Computed values

MgZn2Se3 (P-4m2) was studied in BEEF-vdW, where its electron effective mass equals 0.13 mₑ.
Within HSE06, carbon on the nitrogen site (C_N) in h-BN (P6_3/mmc) is found to have a (+1/0) donor level above the valence band of 0.13 eV, a (+1/0) donor level below the conduction band of 5.39 eV, a (0/−1) acceptor level above the valence band of 2.50 eV and a (0/−1) acceptor level below the conduction band of 3.02 eV.
Mn2Pt9Ga (P4/mmm) was studied in r2SCAN (remark: metallic, and in good metals electrons carry most of the heat), where its K/G equals 2.84, its speed of sound (longitudinal) equals 4.35 km/s, its transverse elastic wave velocity vt equals 2.13 km/s, its mean sound speed equals 2.39 km/s, its Debye temperature equals 289 K and its κ_min equals 0.79 W m-1 K-1.
Within r2SCAN, Y2IrCu3Ga4 (P-4m2) is found to have an interband ε2 at 0.5 eV of 90, an interband ε2 at 0.75 eV of 61, an interband ε2 at 1 eV of 37, an interband ε2 at 1.25 eV of 25, an interband ε2 at 1.5 eV of 21 and an interband ε2 at 2 eV of 13.
Within r2SCAN, Ir4Sn3Si (Pm) is found to have a N_5d(EF) of Ir in states/(eV·Ir atom) of 0.40, a N_5s(EF) of Sn in states/(eV·Sn atom) of 0.056, a N_5p(EF) of Sn in states/(eV·Sn atom) of 0.23 and a N_3p(EF) of Si in states/(eV·Si atom) of 0.22.
Within HSE06, Ni3In2Sn (R32) is found to have a DOS near EF (about ±0.4 eV) of 0.367 states/eV per atom and a maximum zone-centre vibrational frequency of the computational cell of 226.6 cm^-1.
A silicon vacancy defect (Vac_Si) in X2-Y2SiO5 (C2/c) (at the defect's most favorable μ limit) was studied in r²SCAN with HSE06 band edges, where its E_form at the VBM (q = +4) equals 1.77 eV, its E_form at the VBM (q = +3) equals 1.51 eV, its E_form at the VBM (q = +2) equals 2.03 eV, its E_form at the VBM (q = +1) equals 3.32 eV, its E_form at the VBM (q = 0) equals 5.58 eV and its E_form at the VBM (q = -1) equals 8.02 eV.
Within r²SCAN+rVV10, a two-layer AsI3 slab is found to have an energy per unit area required to separate the layers of 0.207 J/m², a shear stiffness Ks of 11.7 GPa/nm and a z_min(upper-layer nuclei) − z_max(lower-layer nuclei) of 3.40 angstrom.
Pd5ZnIn2 (Pbam) was studied in r2SCAN, where its number of 5p electrons per indium atom in filled states equals 2.0 and its centre of gravity of the occupied In 5p states with respect to the Fermi energy equals -3.93 eV.
C14H6F8Si (C2/c) was studied in r²SCAN with spin–orbit coupling, where its r²SCAN bandgap including SOC equals 3.04 eV.
RbNaTaCl6 (P-31c) was studied in r²SCAN+rVV10, where its principal EFG component Vzz at the Cl site equals 9.26 ×10²¹ V/m², its electric field gradient asymmetry η at the chlorine nucleus equals 0.44, its absolute value of eQV_zz/h at the chlorine nucleus equals 18.3 MHz and its highest ν_NQR(Cl) equals 9.43 MHz.
an IrSc/a-HfO2 stack was studied in r²SCAN with HSE06 band edges (remark: a learned potential made the glass; doubtful), where its p-type SBH equals 4.222 eV.